With DFT-r2SCAN, we obtain for CuZnGaSe3 in Cm, #8 a second-order elastic constant C11 of 124 GPa, a second-order elastic constant C12 of 36.3 GPa, a second-order elastic constant C13 of 43.5 GPa, a second-order elastic constant C22 of 114 GPa, a second-order elastic constant C23 of 51.2 GPa and a second-order elastic constant C33 of 109 GPa.

With DFT-r2SCAN, we obtain for Sr2Ca2Pt3 in R-3m a second-order elastic constant C11 of 83.3 GPa, a second-order elastic constant C12 of 36.1 GPa, a second-order elastic constant C13 of 34.7 GPa, a second-order elastic constant C33 of 65.8 GPa, a second-order elastic constant C44 of 27.5 GPa and a second-order elastic constant C14 of 6.0 GPa.

With DFT-r2SCAN, we obtain for DyReB4 in Pbam a second-order elastic constant C44 of 200 GPa, a second-order elastic constant C55 of 205 GPa and a second-order elastic constant C66 of 227 GPa.

With DFT-r2SCAN, we obtain for TbFe2Ge2 in I4/mmm, #139 a second-order elastic constant C11 of 174 GPa, a second-order elastic constant C12 of 95.8 GPa, a second-order elastic constant C13 of 73.3 GPa, a second-order elastic constant C33 of 196 GPa, a second-order elastic constant C44 of 56.9 GPa and a second-order elastic constant C66 of 85.3 GPa.

Calculations on Cu2BeGeS4 in I-42m with DFT-r2SCAN yield a second-order elastic constant C11 of 124 GPa, a second-order elastic constant C12 of 70.3 GPa, a second-order elastic constant C13 of 70.1 GPa, a second-order elastic constant C33 of 131 GPa, a second-order elastic constant C44 of 58.6 GPa and a second-order elastic constant C66 of 58.7 GPa.

Calculations on Ca3Zn4Si2 in C2/m with DFT-r2SCAN yield a second-order elastic constant C44 of 52.0 GPa, a second-order elastic constant C55 of 30.6 GPa, a second-order elastic constant C66 of 50.8 GPa, a second-order elastic constant C15 of -24.6 GPa, a second-order elastic constant C25 of 2.8 GPa and a second-order elastic constant C35 of -19.2 GPa.

With DFT-r2SCAN, we obtain for B2 YbAg a second-order elastic constant C11 of 73.5 GPa, a second-order elastic constant C12 of 43.3 GPa and a second-order elastic constant C44 of 29.8 GPa.

Calculations on Ca2ScGaS5 in Cmc21 with DFT-r2SCAN yield a second-order elastic constant C44 of 30.0 GPa, a second-order elastic constant C55 of 36.8 GPa and a second-order elastic constant C66 of 34.3 GPa.

With DFT-r2SCAN, we obtain for Ba3MgRu2O9 in P-3m1, #164 a second-order elastic constant C11 of 268 GPa, a second-order elastic constant C12 of 87.4 GPa, a second-order elastic constant C13 of 78.2 GPa, a second-order elastic constant C33 of 275 GPa, a second-order elastic constant C44 of 80.5 GPa and a second-order elastic constant C14 of 11.8 GPa.

Calculations on Sc2CO in Pmmn, #59 with DFT-r2SCAN yield a second-order elastic constant C44 of 140 GPa, a second-order elastic constant C55 of 103 GPa and a second-order elastic constant C66 of 148 GPa.

Calculations on YMn4B4 in P2/c, #13 with DFT-r2SCAN yield a second-order elastic constant C44 of 124 GPa, a second-order elastic constant C55 of 112 GPa, a second-order elastic constant C66 of 105 GPa, a second-order elastic constant C15 of -1.6 GPa, a second-order elastic constant C25 of -3.3 GPa and a second-order elastic constant C35 of -6.7 GPa.

Calculations on (NH4)2Nd2(CO3)(C2O4)3·2H2O in P-1, #2 with r2SCAN+rVV10 yield a second-order elastic constant C45 of -4.3 GPa, a second-order elastic constant C46 of -9.5 GPa and a second-order elastic constant C56 of 5.9 GPa.

Calculations on Mg5Te4S in I-4m2, #119 with r2SCAN+rVV10 yield a second-order elastic constant C11 of 66.2 GPa, a second-order elastic constant C12 of 25.9 GPa, a second-order elastic constant C13 of 36.5 GPa, a second-order elastic constant C33 of 47.7 GPa, a second-order elastic constant C44 of 19.6 GPa and a second-order elastic constant C66 of 10.2 GPa.

Calculations on Ta5Mo in P4/mmm with DFT-r2SCAN yield a second-order elastic constant C11 of 325 GPa, a second-order elastic constant C12 of 152 GPa, a second-order elastic constant C13 of 166 GPa, a second-order elastic constant C33 of 300 GPa, a second-order elastic constant C44 of 55.7 GPa and a second-order elastic constant C66 of 55.3 GPa.

With DFT-r2SCAN, we obtain for Al2(B3O7)(OH) in Pnma, #62 a second-order elastic constant C11 of 30.1 GPa, a second-order elastic constant C12 of 22.9 GPa, a second-order elastic constant C13 of 35.1 GPa, a second-order elastic constant C22 of 219 GPa, a second-order elastic constant C23 of 44.6 GPa and a second-order elastic constant C33 of 53.2 GPa.

With r2SCAN+rVV10, we obtain for C24H26Br2Si2 in P-1 a second-order elastic constant C45 of 0.7 GPa, a second-order elastic constant C46 of 0.0 GPa and a second-order elastic constant C56 of -0.4 GPa.